We ran HSE on anticotunnite Cs2S and found that its calculated VBM–CBM gap is 3.26 eV.

When half-Heusler MgPdSb is calculated with GGA-PBE, the calculated VBM–CBM gap is 0.00 eV.

When double perovskite Cs2InSbBr6 is calculated with HSE, the calculated VBM–CBM gap is 0.46 eV.

We ran r2SCAN+rVV10 on cubic RbAl3Ge3 (Pm-3n) and found that its calculated VBM–CBM gap is 0.00 eV.

We ran r2SCAN+rVV10 on rhombohedral NaZn2AlSe4 (R-3m) and found that its calculated VBM–CBM gap is 2.19 eV.

We ran HSE on cubic perovskite LiBaH3 and found that its calculated VBM–CBM gap is 3.29 eV.

When LaBi3S6 (P21/m) is calculated with HSE, the calculated VBM–CBM gap is 2.01 eV.

When orthorhombic Ra2BiCuSe4 (Cmc2_1) is calculated with HSE, the calculated VBM–CBM gap is 1.94 eV.

When hexagonal CaThF6 (P-6m2) is calculated with r²SCAN, the calculated VBM–CBM gap is 5.74 eV.

When monoclinic Tb4N2Se3 (C2/m) is calculated with HSE (remark: 4f levels left out), the calculated VBM–CBM gap is 2.18 eV.

We ran r2SCAN+rVV10 on monoclinic PoBr2 (P2_1/c) and found that its calculated VBM–CBM gap is 0.76 eV.

We ran r²SCAN on Na4FeO3 (Cc) and found that its calculated VBM–CBM gap is 1.57 eV.

We ran r2SCANh on cubic Ag2O (under 3 GPa pressure) and found that its calculated VBM–CBM gap is 1.03 eV. As measured, Ag2O (Pn-3m) at ambient pressure has a band gap of 1.2 eV.

We ran r²SCAN on La2Ni8P (Amm2) and found that its calculated VBM–CBM gap is 0.00 eV.

When KIBr2Cl2 (Fmmm) is calculated with G0W0 with spin-orbit coupling, the calculated VBM–CBM gap is 3.11 eV.

When monoclinic Tc3Al3Ge2Si (C2) is calculated with r²SCAN, the calculated VBM–CBM gap is 0.45 eV.

We ran HSE on orthorhombic LiAu(OH)2 (Ibam) and found that its calculated VBM–CBM gap is 1.92 eV.

When tetragonal RbN3 (P4/mmm) (+3% isotropic strain within the (100) plane) is calculated with DFT-LDA, the calculated VBM–CBM gap is 3.47 eV.

We ran GGA-PBE on tetragonal WTiC2 (P-4m2) and found that its calculated VBM–CBM gap is 0.00 eV.

We ran HSE on orthorhombic Li2SiAs2 (Ibam) and found that its calculated VBM–CBM gap is 0.97 eV.

When rhombohedral Y2PoS (R-3m) is calculated with GGA-PBEsol, the calculated VBM–CBM gap is 0.00 eV.

We ran GGA-PBE on Zr2P2S (P-3m1) and found that its calculated VBM–CBM gap is 0.00 eV.

When NaH2BCO5 (P-1) is calculated with r2SCAN+rVV10, the calculated VBM–CBM gap is 6.20 eV.

When cubic Zn4S3Se (P-43m) is calculated with HSE06@PBE, the calculated VBM–CBM gap is 3.03 eV.

When rhombohedral LiLaBr4 (R-3m) is calculated with MS2, the calculated VBM–CBM gap is 2.32 eV.

We ran HSE on rhombohedral TlLaTe2 (R-3m) and found that its calculated VBM–CBM gap is 1.47 eV.

When monoclinic PrCuSe2 (P2_1/c) is calculated with r2SCANh (remark: 4f levels left out), the calculated VBM–CBM gap is 1.66 eV.

We ran HSE on Cu3SbS4 (P-43m) and found that its calculated VBM–CBM gap is 1.65 eV. When Cu3SbS4 (famatinite, I-42m) is measured, the band gap is 0.74 eV (298 K).

When PtSiS (Pbca) is calculated with r²SCAN, the calculated VBM–CBM gap is 1.34 eV.

When zinc-blende ZnTe is calculated with mBJ, the calculated VBM–CBM gap is 2.54 eV. As measured, ZnTe (F-43m) has a band gap of 2.3 eV (zincblende).

When orthorhombic BN (Fmm2) (+1% (010) biaxial strain, out-of-plane dimension fixed) is calculated with rev-vdW-DF2, the calculated VBM–CBM gap is 3.31 eV. Measurements on unstrained BN (phase not stated) find a band gap of 6.4 eV (300 K, indirect).

We ran PBE0@PBE on rhombohedral NaTlO2 (R-3m) (-3% (0001) biaxial strain, out-of-plane dimension fixed) and found that its calculated VBM–CBM gap is 2.65 eV.